We ran DFT-r2SCAN on La₃Zn [Pm3̄m, No. 221] and found that its net moment per formula unit is 0.00 μB.
When Fe2CrGe [I4/mmm] is calculated with DFT-r2SCAN, the net moment per formula unit is 1.8 μB.
We ran DFT-r2SCAN on NpF3 [P63/mmc] and found that its net moment per formula unit is 4.0 μB.
We ran DFT-r2SCAN on AcOF [F-43m] and found that its net moment per formula unit is 0.00 μB.
When LuGG (Lu₃Ga₅O₁₂) [Ia3̄d, No. 230] is calculated with r2SCAN+rVV10, the net moment per formula unit is 0.00 μB.
When CaF₆Hf [Cmcm, No. 63] is calculated with DFT-r2SCAN, the net moment per formula unit is 0.00 μB.
We ran SCAN on Mn2Co3Si [P63/mmc] and found that its net moment per formula unit is 12.13 μB.
When La2SiO2N2 [Pnma] is calculated with DFT-r2SCAN, the net moment per formula unit is 0.00 μB.
When CaMn₂Sn₂ [I4/mmm, No. 139] is calculated with SCAN+rVV10, the net moment per formula unit is 0.00 μB.
We ran DFT-PBEsol on MnPtCo3Ni3 [Amm2] (remark: another spin order may be lower) and found that its net moment per formula unit is 10.00 μB.
When Ag₂CuNiO₄ [P2/m, No. 10] is calculated with vdW-DF (remark: doubtful: the run may have ended in a false, metastable or unconverged electronic or spin state), the net moment per formula unit is 0.55 μB.
We ran DFT (LDA) on Y2Mn2O7 [Fd-3m] and found that its net moment per formula unit is 6.00 μB.
We ran DFT-r2SCAN on Cu₂Si₂U [I4/mmm, No. 139] (remark: other calculations of this phase find no net moment) and found that its net moment per formula unit is 2.67 μB.
We ran DFT-r2SCAN on NbTi [P4/nmm, No. 129] and found that its net moment per formula unit is 0.00 μB.
When NiPt₃ [P6₃/mmc, No. 194] is calculated with DFT-r2SCAN (remark: the magnetic order is undecided), the net moment per formula unit is 1.81 μB.
We ran DFT-PBEsol on BFO (BiFeO₃) [R3m, No. 160] and found that its net moment per formula unit is 0.00 μB.
We ran DFT-PBE on B₄CeOs₄ [P4₂/nmc, No. 137] and found that its net moment per formula unit is 0.00 μB.
We ran DFT-r2SCAN on AlBMgO₄ [Pnma, No. 62] and found that its net moment per formula unit is 0.00 μB.
We ran DFT-r2SCAN on Al₃Cr₃P₂Te₆ [R3̄m, No. 166] and found that its net moment per formula unit is 0.00 μB.
We ran DFT-r2SCAN on CoLa₆Pb₂ [Fm3̄m, No. 225] and found that its net moment per formula unit is 0.00 μB.
When CrO₇SbSr₃ [I4mm, No. 107] is calculated with r2SCAN+U, the net moment per formula unit is 0.00 μB.
When AgAsInO₅ [P1̄, No. 2] is calculated with r2SCAN+rVV10, the net moment per formula unit is 0.00 μB.
When Ba₈Mn₈O₂₁ [Pm, No. 6] is calculated with r2SCAN+U, the net moment per formula unit is 0.00 μB.
We ran DFT-r2SCAN on CoNiSn [P3m1, No. 156] (remark: another spin order may be lower) and found that its net moment per formula unit is 1.24 μB.